Calculated properties

rhombohedral Mg₄Au₃As (space group #166) / r²SCAN (remark: metallic, and in good metals electrons carry most of the heat) / bulk over shear modulus 3.20 / longitudinal sound speed 3.30 km/s / transverse sound speed 1.55 km/s / mean sound speed 1.74 km/s / Debye temperature 198 K / minimum lattice thermal conductivity 0.52 W/(m K)
tetragonal Mg₆Pd₂Au (space group #136) / r²SCAN (remark: metallic, and in good metals electrons carry most of the heat) / bulk over shear modulus 2.26 / longitudinal sound speed 4.39 km/s / transverse sound speed 2.31 km/s / mean sound speed 2.59 km/s / Debye temperature 294 K / minimum lattice thermal conductivity 0.73 W/(m K)
tetragonal CrNi₁₂Ge₃ (space group #123) / r²SCAN (remark: metallic, and in good metals electrons carry most of the heat) / bulk over shear modulus 2.26 / longitudinal sound speed 6.04 km/s / transverse sound speed 3.19 km/s / mean sound speed 3.56 km/s / Debye temperature 477 K / minimum lattice thermal conductivity 1.4 W/(m K)
tetragonal YSc₄Ni₅ (space group #123) / r²SCAN (remark: metallic, and in good metals electrons carry most of the heat) / bulk over shear modulus 2.35 / longitudinal sound speed 5.49 km/s / transverse sound speed 2.86 km/s / mean sound speed 3.20 km/s / Debye temperature 376 K / minimum lattice thermal conductivity 0.97 W/(m K)